Q: What does DFT-r2SCAN give for MoBiO4F(001) surface (C2/m, No. 12) (O termination above Mo, from the bulk band edges)?
A: The surface electron affinity is 5.11 eV.

Q: What does DFT-r2SCAN give for the (110) surface of Sr4RhTaO8 (Cmmm) (ending in half a plane of Rh over Sr, from the bulk band edges)?
A: The surface electron affinity is 1.79 eV.

Q: What does DFT-HSE06 give for CuBaTe2O7(010) surface (Ama2, No. 40) (Ba termination above 2 O, from the bulk band edges)?
A: The surface electron affinity is 2.02 eV.

Task: estimate the DFT-HSE06 result for the (010) surface of LiSiB6 (Cmce) (ending in Li over Si, from the bulk band edges).
Answer: surface electron affinity 3.95 eV

Task: estimate the r²SCAN+rVV10 result for Cs2P3(111) surface (Fmmm, No. 69) (Cs termination above P, Cs and P, from the bulk band edges).
Answer: surface electron affinity 1.51 eV

Task: estimate the r²SCAN+SOC result for Al2GaP2Sb(100) surface (I-4m2, No. 119) (slab thickness = 4.0 Å).
Answer: surface electron affinity 3.49 eV

Task: estimate the DFT-PBEsol result for the (11-20) surface of CaRu2O6 (P-31m) (10.4 Å film).
Answer: surface electron affinity 5.05 eV

Q: What does DFT-HSE06 give for a sheet of WSTe?
A: The electron affinity is 3.57 eV.